Calculated properties

Compound; Symmetry; Method; Conventional cell volume (32 atoms) [Å³]; Volume per atom [Å³]
tetragonal AgO; I4₁/acd; DFT (r2SCAN); 417.6; 13.05